Simulation summary

compound & space group & case & functional & energy gap of the paramagnetic phase in the DMFT optical-response calculation [eV] & DMFT reflectance at 5000 nm [%] & optical absorption coefficient α at λ = 5000 nm (DMFT) [per μm] & DMFT optical spectral weight below 0.5 eV relative to band theory [%] & share of incident solar energy absorbed by a flat surface in DMFT [%] & T$_{vis}$ of a 10 nm metal film from DMFT [%] \\
\hline
Ti$_{4}$Fe$_{3}$Co & #229 & double counting: fixed, bands: r2scan, kelvin: 600, wavelength: 5000 & r2SCAN+DMFT at 600 K with a fixed double counting & 0.0 & 89 & 31.7 & 88 & 42 & 12 \\